First-principles data

Task: estimate the r2SCAN result for cubic Cu2C (Fm-3m, #225).
Answer: unit cell volume 120.2 Å³ and number of atoms in the cell 12

Q: What does r2SCAN give for orthorhombic LuSBr (Pmmn, #59)?
A: The unit cell volume (6 atoms) is 176.0 Å³.

Q: What does HSE06 give for Li4Ni3Mn5O16 (P2/m)?
A: The unit cell volume (28 atoms) is 267.4 Å³ and the volume per atom is 9.550 Å³.

Task: estimate the r2SCAN+U result for tetragonal V2O5 (I41, #80).
Answer: unit cell volume 669.2 Å³ and number of formula units Z 4

Task: estimate the PBEsol result for tetragonal Li4OCl2 (I4/mmm, #139).
Answer: unit cell volume (14 atoms) 181.9 Å³

Task: estimate the r2SCAN result for rhombohedral MgCdO2 (R3m, #160).
Answer: unit cell volume (hexagonal axes, 12 atoms) 168.2 Å³

Q: What does HSE06 give for CaV2O6 (Pbcn)?
A: The unit cell volume is 408.2 Å³ and the number of formula units Z is 4.

Task: estimate the PET-OMat-S (machine-learned potential) result for Bi2VO5 (Cmc21).
Answer: unit cell volume 494.3 Å³, number of atoms in the cell 32 and volume per atom 15.45 Å³

Q: What does PBEsol give for InPSnS (R3m)?
A: The unit cell volume (hexagonal axes) is 302.2 Å³, the number of atoms in the cell is 12 and the volume per atom is 25.18 Å³.

Task: estimate the MACE-MPA-0 (machine-learned potential) result for orthorhombic BaSrTiNbO6 (Pmmm, #47).
Answer: unit cell volume (Z = 1) 133.7 Å³ and volume per atom 13.37 Å³

Task: estimate the r2SCAN result for hexagonal Y3InN2 (P63/mmc, #194).
Answer: unit cell volume (12 atoms) 227.3 Å³

Q: What does r2SCAN give for ScRuPdAl (F-43m)?
A: The unit cell volume (Z = 4) is 241.9 Å³.

Q: What does LDA give for Ag2TeI6 (P-31m)?
A: The unit cell volume is 295.0 Å³ and the number of formula units Z is 1.

Task: estimate the vdW-DF2 result for Ag2SnTiTe4 (Fmm2).
Answer: unit cell volume 1195 Å³ and number of formula units Z 4

Task: estimate the r2SCAN+SOC result for tetragonal CaAgGa3 (I-4m2, #119).
Answer: unit cell volume 198.5 Å³ and number of atoms in the cell 10

Q: What does PBE give for trigonal Se (P3221)?
A: The unit cell volume (3 atoms) is 88.02 Å³.

Q: What does PET-OMat-S (machine-learned potential) give for tetragonal RuFe2Ni3 (P4/mmm, #123)?
A: The unit cell volume is 70.04 Å³ and the number of formula units Z is 1.

Q: What does vdW-DF give for monoclinic Ga2SiGeTe2 (Cm, #8)?
A: The unit cell volume is 370.6 Å³ and the number of formula units Z is 2.

Q: What does SCAN+rVV10 give for cubic MgLu3O (Pm-3m, #221)?
A: The unit cell volume is 100.3 Å³, the number of formula units Z is 1 and the volume per atom is 20.06 Å³.

Q: What does PET-OMat-S (machine-learned potential) give for SnZn6S7 (R3m)?
A: The unit cell volume (hexagonal axes) is 911.2 Å³ and the number of atoms in the cell is 42.

Q: What does r2SCAN give for tetragonal CaYbGe2N4 (I-4, #82)?
A: The unit cell volume is 210.7 Å³ and the number of atoms in the cell is 16.

Task: estimate the LDA result for monoclinic ScTaO4 (C2/c, #15).
Answer: unit cell volume 251.9 Å³ and number of atoms in the cell 24

Task: estimate the r2SCAN result for monoclinic Ga2Ge2O7 (C2/c, #15).
Answer: unit cell volume (44 atoms) 532.4 Å³

Q: What does PET-OMAD-S (machine-learned potential) give for zincblende AgCl?
A: The unit cell volume is 204.1 Å³ and the number of atoms in the cell is 8.